When HoS2 (No. 2) is calculated with r2SCAN, the cell volume is 138.3 Å³ and the number of atoms in the cell is 6.
When SnZrSr2O6 (No. 124) is calculated with MACE-MPA-0 (machine-learned potential), the cell volume is 281.4 Å³ and the number of atoms in the cell is 20.
We ran GAM on PbZrLa (No. 129) and found that its cell volume (6 atoms) is 186.6 Å³.
We ran HSE06 on Cu4Al4S4TeSe3 (Pm) and found that its cell volume is 334.6 Å³ and its number of atoms in the cell is 16.
We ran HSE06 on Cu4Ca2SeO3 (No. 8) and found that its cell volume (Z = 2) is 285.3 Å³ and its volume per atom is 14.27 Å³.
When Sn2Au5 (No. 123) is calculated with r2SCAN, the cell volume is 143.0 Å³ and the number of formula units Z is 1.
We ran r2SCAN on Pd4MnTi3 (No. 123) and found that its cell volume (Z = 1) is 118.3 Å³.
We ran PBE on Zr2HfN3 (No. 12) and found that its cell volume (Z = 2) is 143.5 Å³ and its volume per atom is 11.96 Å³.
We ran PBEsol on SnPdAg2 (No. 156) and found that its cell volume (4 atoms) is 71.73 Å³.
When W3MoSe8 (Cmcm) is calculated with GFN1-xTB (tight binding), the cell volume is 914.2 Å³ and the number of atoms in the cell is 48.
When SnPdBa (No. 198) is calculated with PBEsol, the cell volume is 354.7 Å³ and the number of formula units Z is 4.
We ran PBE on CrMnNa3S5 (No. 12) and found that its cell volume (40 atoms) is 744.8 Å³.
We ran rVV10 on W3NbSe4Te4 (No. 156) and found that its cell volume is 291.9 Å³ and its number of formula units Z is 1.
When LaCN2Br (No. 11) is calculated with PBEsol, the cell volume (10 atoms) is 164.2 Å³.
We ran PBEsol on AgRhCs4C4 (No. 164) and found that its cell volume is 287.3 Å³, its number of formula units Z is 1 and its volume per atom is 28.73 Å³.
We ran PBEsol on ordered PbS0.5Se0.5 (No. 141) and found that its cell volume (16 atoms) is 433.2 Å³.